{"formula": "TiSi (titanium monosilicide)", "sg": "Cmmm", "case": "+1% uniaxial strain parallel to [001]", "xc": "PBEsol+DMFT", "Sommerfeld coefficient [mJ/(mol K²)]": 2.878}
{"formula": "NiAs-type BaO", "sg": "P63/mmc", "xc": "r2SCAN", "lowest zone-center optical phonon frequency (negative if imaginary) [cm^-1]": 79.46, "directionally averaged linear coefficient of thermal expansion (CTE) at room temperature [ppm/K]": 15.08, "basal-plane linear expansion coefficient α⊥ at room temperature [ppm/K]": 15.63, "αc at room temperature [ppm/K]": 13.97, "average Grüneisen parameter at room temperature": 1.804, "Cp at room temperature [J/(mol K)]": 47.50, "lab value": "BaO (Fm-3m): linear thermal expansion coefficient = 17.8 10⁻⁶/K (mean), heat capacity = 47.45 J/(mol K) (298 K); BaO (NaCl type, Fm-3m): linear thermal expansion coefficient = 12.8 10⁻⁶/K (mean coefficient on heating, labelled alpha-1000); BaO (cubic, Fm-3m): linear thermal expansion coefficient = 17.8 10⁻⁶/K; BaO (rock salt, Fm-3m): Grüneisen parameter = 1.555 (280 K)"}
{"formula": "C15 TaCr2", "xc": "PBEsol+DMFT", "Sommerfeld coefficient [mJ/(mol K²)]": 8.178}
{"formula": "Pt4Sn5", "sg": "P6_3/mmc", "xc": "r2SCAN", "energy above the convex hull [meV per atom]": 16, "cohesive energy per atom [eV per atom]": 4.87, "DOS at the Fermi level [per eV per atom]": 0.31, "bare linear specific-heat coefficient γb [mJ/(mol K²)]": 6.57, "D_calc [g/cm^3]": 12.04, "heat of formation with spin-orbit effects included [eV per atom]": -0.508}
{"formula": "Ca6Ag5Al", "sg": "Immm", "xc": "r2SCAN", "energy above the convex hull [meV per atom]": 43, "cohesive energy per atom [eV per atom]": 2.80, "DOS at the Fermi level [per eV per atom]": 0.64, "bare linear specific-heat coefficient γb [mJ/(mol K²)]": 18.1, "D_calc [g/cm^3]": 4.44}
{"formula": "LaSn2", "sg": "Cmmm", "xc": "r2SCAN", "molar heat capacity at constant volume at 50 K [J/(mol K)]": 42.0, "molar heat capacity at constant volume at 100 K [J/(mol K)]": 63.3, "molar heat capacity at constant volume at 200 K [J/(mol K)]": 71.7, "molar heat capacity at constant volume at 298 K [J/(mol K)]": 73.5, "molar heat capacity at constant volume at 600 K [J/(mol K)]": 74.4, "molar heat capacity at constant volume at 1000 K [J/(mol K)]": 74.7}
{"formula": "RuIrTaSe6", "sg": "Pmn2_1", "xc": "PET-MAD, harmonic, on a structure that the potential relaxed and DFT didn't", "edge ratio ν_high/ν_low of the lowest-lying vibrational band gap predicted by an ML potential (1 for a gapless spectrum)": 1.06, "ZPE (MLIP) [meV per atom]": 29.8, "harmonic lattice entropy at 298 K from ML force field phonons [J/(mol K)]": 313.2}
{"formula": "RbPO2F2", "sg": "Pnma", "xc": "r2SCAN", "molar heat capacity at constant volume at 50 K [J/(mol K)]": 49.8, "molar heat capacity at constant volume at 100 K [J/(mol K)]": 70.8, "molar heat capacity at constant volume at 200 K [J/(mol K)]": 94.2, "molar heat capacity at constant volume at 298 K [J/(mol K)]": 109.8, "molar heat capacity at constant volume at 600 K [J/(mol K)]": 133.2, "molar heat capacity at constant volume at 1000 K [J/(mol K)]": 142.8}
{"formula": "Ba2CaCuCr2F14", "sg": "C2/c", "xc": "r²SCAN+U", "vibrational entropy at 50 K [J/(mol K)]": 44, "vibrational entropy at 100 K [J/(mol K)]": 146, "vibrational entropy at 200 K [J/(mol K)]": 346, "vibrational entropy at 298 K [J/(mol K)]": 502, "vibrational entropy at 600 K [J/(mol K)]": 820, "vibrational entropy at 1000 K [J/(mol K)]": 1068}
{"formula": "CrCo2PtN", "sg": "P4/mmm", "xc": "PBEsol+DMFT", "Sommerfeld coefficient [mJ/(mol K²)]": 39.380}
{"formula": "Ni3Zn", "sg": "Pm-3m", "xc": "r2SCAN", "energy above the convex hull [meV per atom]": 22, "cohesive energy per atom [eV per atom]": 3.96, "DOS at the Fermi level [per eV per atom]": 0.62, "bare linear specific-heat coefficient γb [mJ/(mol K²)]": 5.88, "D_calc [g/cm^3]": 9.10}
{"formula": "Ta3Nb4V", "sg": "P4/mmm", "xc": "r2SCAN", "energy above the convex hull [meV per atom]": 44, "cohesive energy per atom [eV per atom]": 6.77, "DOS at the Fermi level [per eV per atom]": 1.29, "bare linear specific-heat coefficient γb [mJ/(mol K²)]": 24.24, "D_calc [g/cm^3]": 11.37, "heat of formation with spin-orbit effects included [eV per atom]": 0.013}